When EuIrIn4 [Pmma] is calculated with r2SCAN meta-GGA, the energy above the ground-state hull is 5 meV per atom, the atomization energy per atom is 3.65 eV/atom, the electronic density of states at the Fermi level N(E<sub>F</sub>) is 0.41 per eV per atom, the Sommerfeld parameter γ from the bare DOS at E<sub>F</sub> is 5.76 mJ/(mol K²), the density is 9.44 g/cc and the DFT+SOC formation energy is -0.498 eV/atom. We ran r2SCAN meta-GGA on AlLiO<sub>10</sub>Si<sub>4</sub> petalite and found that its constant-volume heat capacity at 50 K is 35 J/(mol K), its constant-volume heat capacity at 100 K is 86 J/(mol K), its constant-volume heat capacity at 200 K is 181 J/(mol K), its constant-volume heat capacity at 298 K is 243 J/(mol K), its constant-volume heat capacity at 600 K is 336 J/(mol K) and its constant-volume heat capacity at 1000 K is 373 J/(mol K). Experimentally, AlLiO10Si4 (petalite) has a heat capacity of 245.3 J/(mol K) (298 K). We ran PBEsol+DMFT on Fe2SiGe [P21] and found that its electronic specific heat coefficient C<sub>el</sub>/T is 16.224 mJ/(mol K²). We ran r2SCAN meta-GGA on Ag3AsO4 [C2/c] and found that its constant-volume heat capacity at 50 K is 60.8 J/(mol K), its constant-volume heat capacity at 100 K is 100.0 J/(mol K), its constant-volume heat capacity at 200 K is 141.6 J/(mol K), its constant-volume heat capacity at 298 K is 163.2 J/(mol K), its constant-volume heat capacity at 600 K is 187.2 J/(mol K) and its constant-volume heat capacity at 1000 K is 195.2 J/(mol K). Experimentally, Ag3AsO4 (P-43n) has a heat capacity of 173.86 J/(mol K) (298.15 K). We ran PBEsol+DMFT on HfTiNS [R3m] and found that its electronic specific heat coefficient C<sub>el</sub>/T is 7.620 mJ/(mol K²). We ran PBEsol+DMFT on gamma-CuTi-type AgTi (+0.8% uniaxial strain parallel to [110]) and found that its electronic specific heat coefficient C<sub>el</sub>/T is 1.828 mJ/(mol K²). When Ca3Ga2P4 [Pnnm] is calculated with r2SCAN meta-GGA, the vibrational entropy at 50 K is 18.0 J/(mol K), the vibrational entropy at 100 K is 72.0 J/(mol K), the vibrational entropy at 200 K is 178.2 J/(mol K), the vibrational entropy at 298 K is 256.5 J/(mol K), the vibrational entropy at 600 K is 405.0 J/(mol K) and the vibrational entropy at 1000 K is 518.4 J/(mol K). When V<sub>2</sub>Se (vanadium selenide) [P4/nmm] (+2.4% uniaxial strain parallel to [001]) is calculated with PBEsol+DMFT, the electronic specific heat coefficient C<sub>el</sub>/T is 8.880 mJ/(mol K²). We ran r2SCAN meta-GGA on LiUAsN [P4/nmm] and found that its energy above the ground-state hull is 1 meV per atom, its atomization energy per atom is 4.94 eV/atom, its electronic density of states at the Fermi level N(E<sub>F</sub>) is 0.44 per eV per atom, its Sommerfeld parameter γ from the bare DOS at E<sub>F</sub> is 4.16 mJ/(mol K²), its density is 8.59 g/cc and its DFT+SOC formation energy is -1.310 eV/atom. We ran r2SCAN meta-GGA on Ti<sub>6</sub>IrHg intermetallic [Pm-3] and found that its energy above the ground-state hull is 16 meV per atom, its atomization energy per atom is 4.82 eV/atom, its electronic density of states at the Fermi level N(E<sub>F</sub>) is 0.77 per eV per atom, its Sommerfeld parameter γ from the bare DOS at E<sub>F</sub> is 14.48 mJ/(mol K²), its density is 8.60 g/cc and its DFT+SOC formation energy is -0.395 eV/atom. We ran r2SCAN meta-GGA on TaRh<sub>3</sub>Ga<sub>2</sub> intermetallic [P4/mmm] and found that its energy above the ground-state hull is 20 meV per atom, its atomization energy per atom is 5.69 eV/atom, its electronic density of states at the Fermi level N(E<sub>F</sub>) is 0.31 per eV per atom, its Sommerfeld parameter γ from the bare DOS at E<sub>F</sub> is 4.32 mJ/(mol K²), its density is 12.28 g/cc and its DFT+SOC formation energy is -0.698 eV/atom. We ran PBEsol+DMFT on W<sub>3</sub>V intermetallic [Fm-3m] and found that its electronic specific heat coefficient C<sub>el</sub>/T is 4.472 mJ/(mol K²).